When triclinic Hg2CsO2 (P-1, No. 2) is calculated with SCAN, the unit cell volume (Z = 2) is 268.8 Å³ and the volume per atom is 26.88 Å³.
When monoclinic TiZr4C5 (C2/m, No. 12) is calculated with r²SCAN, the conventional cell volume (20 atoms) is 250.4 Å³ and the volume per atom is 12.52 Å³.
When NiSeS (P21/c) is calculated with PBE, the unit cell volume is 197.5 Å³ and the number of atoms in the cell is 12.
When orthorhombic Al2Te3 (Cmc21, No. 36) is calculated with HSE06, the volume of the conventional unit cell is 655.4 Å³, the number of formula units Z is 4 and the volume per atom is 32.77 Å³.
When monoclinic AuAgSiSSe2 (P21, No. 4) is calculated with PET-MAD-S 1.6+D3(BJ) (machine-learned potential) (remark: doubtful: it relaxed to a cell whose proportions differ from the given one's by over 8%), the conventional cell volume is 288.3 Å³ and the number of atoms in the cell is 12.
When MgCu4Sn (F-43m) is calculated with PET-MAD-S 1.6 (machine-learned potential), the unit cell volume is 341.2 Å³, the number of atoms in the cell is 24 and the volume per atom is 14.22 Å³.
When tetragonal MoZr2Mg (P4/mmm, No. 123) is calculated with r²SCAN, the volume of the conventional unit cell is 82.54 Å³, the number of atoms in the cell is 4 and the volume per atom is 20.63 Å³.
When orthorhombic GaKS3 (Cmc21, No. 36) is calculated with BEEF-vdW, the unit cell volume (Z = 4) is 565.1 Å³.
We ran r²SCAN on trigonal HgLiKF6 (P312, No. 149) and found that its unit cell volume is 144.6 Å³ and its number of atoms in the cell is 9.
When triclinic NbTa3N4O4 (P1, No. 1) is calculated with MACE-MPA-0 (machine-learned potential), the cell volume V is 131.3 Å³ and the number of formula units Z is 1.
When Ni4Au2CuAgPb8 (C2/m) is calculated with MACE-MPA-0 (machine-learned potential), the conventional cell volume is 711.6 Å³ and the number of atoms in the cell is 32.
We ran r²SCAN on Fr2Mo2O7 (P-1) and found that its unit cell volume is 506.9 Å³ and its number of formula units Z is 2.